Computed values

We ran r2SCAN meta-GGA on the Zn-In compound ZnIn2 [I4/mcm, #140] and found that its interband ε2 (0.5 eV) is 212, its interband ε2 (0.75 eV) is 102, its interband ε2 (1 eV) is 72, its interband ε2 (1.25 eV) is 45, its interband ε2 (1.5 eV) is 37 and its interband ε2 (2 eV) is 16.
We ran r2SCAN meta-GGA on fcc NbH2 and found that its bulk modulus is 187 GPa.
When potassium europium zinc sulfide (KEuZnS3) [Cmcm, #63] is calculated with r²SCAN+rVV10, the net moment is 1.00 μB/atom.
We ran revPBE on thortveitite-type Mn2P2O7 [C2/m] and found that its spin moment of Mn is 4.18 μB.